Computed values

formula; space group; theory; result
ScHf7TiN11; Cm; DFT-PBEsol; "volume of the conventional unit cell 460.0 Å³; number of formula units Z 2"
RuN3O3Cl; P63mc; HSE06+D3; "volume of the conventional unit cell 287.3 Å³; number of atoms in the cell 16"